Formula; Symmetry; Method; r.m.s. amplitude of vibration of phosphorus parallel to the a axis at 298 K [angstrom]; rms displacement u_rms of P along [010] at T = 298 K [angstrom]; 298 K rms displacement ⟨u_c²⟩^(1/2) of phosphorus atoms [angstrom]; r.m.s. amplitude of vibration of oxygen parallel to the a axis at 298 K [angstrom]; rms displacement u_rms of O along [010] at T = 298 K [angstrom]; 298 K rms displacement ⟨u_c²⟩^(1/2) of oxygen atoms [angstrom]
CuMn(PO4)2; P21/m; r²SCAN+U; 0.091; 0.068; 0.073; 0.106; 0.101; 0.102